* TbPdSb [P63/mmc]: r2SCAN (remark: metallic, and in good metals electrons carry most of the heat) bulk-to-shear modulus ratio 2.95, longitudinal elastic wave velocity (v_l) 3.84 km s⁻¹, transverse acoustic velocity 1.86 km s⁻¹, Debye-averaged speed of sound 2.09 km s⁻¹, Debye temperature (Θ_D) 219 K, κ_L,min 0.52 W/m-K
* C32H28Co3N6O10 [P-1]: r2SCAN+rVV10 bulk-to-shear modulus ratio 3.25, longitudinal elastic wave velocity (v_l) 4.28 km s⁻¹, transverse acoustic velocity 2.00 km s⁻¹, Debye-averaged speed of sound 2.25 km s⁻¹, Debye temperature (Θ_D) 314 K, κ_L,min 1.0 W/m-K